{"formula": "Ag2MgGeO4", "sg": "I-4", "case": "N on O's site", "xc": "r2SCAN with HSE06 band edges", "transition level above valence band (+1/0) [eV]": 0.71, "transition level below conduction band (+1/0) [eV]": 1.27, "transition level above valence band (0/-1) [eV]": 1.85, "transition level below conduction band (0/-1) [eV]": 0.13}
{"formula": "monoclinic Si3GeC6", "sg": "Cm, No. 8", "case": "biaxially strained by +1.5% in the (100) plane", "xc": "PET-MAD-S 1.6 (machine-learned potential)", "volume [Å³ per atom]": 10.3}
{"formula": "ramsdellite TiO2", "sg": "Pnma", "case": "+1.2% biaxial strain in the (100) plane", "xc": "PBEsol", "lowest optical phonon at the zone centre (negative if imaginary) [cm⁻¹]": 50.34, "mean electronic relative permittivity": 6.304, "long-wavelength refractive index (mean over directions)": 2.511, "observed": "unstrained TiO2 (anatase, I41/amd): refractive index = 2.554 (at 589 nm); unstrained TiO2 (rutile, P42/mnm): electronic permittivity = 7.37 (weighted mean over directions)"}
{"formula": "Ba8Sr2Ag", "sg": "C2/m", "xc": "r2SCAN", "mean Bader charge (Ba) [e]": 0.30, "mean Bader charge (Sr) [e]": -0.44, "mean Bader charge (Ag) [e]": -1.55}
{"formula": "monoclinic Ca8Pd2Ga", "sg": "Cm, No. 8", "xc": "r2SCAN", "nearest neighbours (Ca–Pd) [Å]": 3.00, "nearest neighbours (Ca–Ga) [Å]": 3.18}
{"formula": "monoclinic HfZr4Rh", "sg": "C2/m, No. 12", "xc": "r2SCAN", "colour CIELAB (L*)": 80, "colour CIELAB (a*)": 1, "colour CIELAB (b*)": 4, "colour CIELAB (C*)": 4}
{"formula": "orthorhombic Rb2ZnI3Cl", "sg": "Immm, No. 71", "xc": "SevenNet-l3i5 (machine-learned potential)", "bulk modulus [GPa]": 12}
{"formula": "tetragonal Ca5MgGa4", "sg": "P4/mmm, No. 123", "xc": "r2SCAN", "field gradient Vzz (Mg) [×10²¹ V/m²]": 0.14, "field gradient's asymmetry (Mg)": 0.00, "quadrupole coupling size (Mg) [MHz]": 0.656, "highest NQR line (Mg) [MHz]": 0.197}
{"formula": "monoclinic C21H17AsO", "sg": "P21, No. 4", "xc": "r2SCAN", "r2SCAN gap without the coupling [eV]": 2.61}
{"formula": "monoclinic Cs2Ce2PuSe6", "sg": "C2/m, No. 12", "xc": "r2SCAN+rVV10", "states at the Fermi level per eV per atom of its element (Ce 5d)": 0.030, "states at the Fermi level per eV per atom of its element (Ce 4f)": 4.68, "states at the Fermi level per eV per atom of its element (Pu 6d)": 0.008, "states at the Fermi level per eV per atom of its element (Pu 5f)": 3.80, "states at the Fermi level per eV per atom of its element (Se 4p)": 0.036}
{"formula": "orthorhombic Mg2NiRhSb2", "sg": "Ibam, No. 72", "xc": "r2SCAN", "permittivity at 633 nm (ε1)": 3.4, "permittivity at 633 nm (ε2)": 8.4}
{"formula": "In2S3", "sg": "R-3c", "xc": "r2SCAN", "lattice thermal conductivity along a at 300 K by the Boltzmann equation in r2SCAN [W/(m K)]": 3.51, "lattice thermal conductivity along b at 300 K by the Boltzmann equation in r2SCAN [W/(m K)]": 3.51, "lattice thermal conductivity along c at 300 K by the Boltzmann equation in r2SCAN [W/(m K)]": 4.41, "free path beyond which half of the heat is carried at 300 K by the Boltzmann equation in r2SCAN [nm]": 59.3, "mean lattice thermal conductivity with one isotope of each element at 300 K by the Boltzmann equation in r2SCAN [W/(m K)]": 3.82, "share of the heat-carrying phonons' scattering that is by four-phonon collisions at 300 K by the Boltzmann equation in r2SCAN [%]": 8.0}
{"formula": "monoclinic Tl2PdI2Br4", "sg": "C2/m, No. 12", "xc": "r2SCAN+rVV10", "nearest neighbours (Pd–Br) [Å]": 2.49, "nearest neighbours (Pd–I) [Å]": 2.70, "nearest neighbours (Tl–Br) [Å]": 3.40}
{"formula": "orthorhombic Rb2HgS2", "sg": "Pbcm, No. 57", "xc": "r2SCAN", "Frohlich mass (hole) [m_e]": 4.7, "Frohlich mass (electron) [m_e]": 0.62}
{"formula": "Cu2FeF6", "sg": "P21/c", "xc": "HSE06", "sizes of the largest moments within atomic spheres (Fe) [μB]": 3.48, "sizes of the largest moments within atomic spheres (Cu) [μB]": 0.81, "sizes of the largest moments within atomic spheres (F) [μB]": 0.10}
{"formula": "cubic ScPdSn", "sg": "F-43m, No. 216", "xc": "PBEsol", "remark": "without LO-TO splitting", "highest zone-center phonon frequency [cm⁻¹]": 210}